At the r²SCAN level, GaV3C2 in P63/mmc, hexagonal shows a real part ε1 of the complex permittivity for 633 nm light of 2.6 and an ε″(633 nm) of 18.
According to r²SCAN, TbBe13 in Fm-3c has a real part ε1 of the complex permittivity for 633 nm light of 3.4 and an ε″(633 nm) of 17.
At the r²SCAN level, Pd2Mg2La3Si4 in Immm, orthorhombic shows a real part ε1 of the complex permittivity for 633 nm light of 5.4 and an ε″(633 nm) of 19.
At the r²SCAN level, SnPtZr6 in Pm-3, cubic shows a real part ε1 of the complex permittivity for 633 nm light of -21 and an ε″(633 nm) of 28.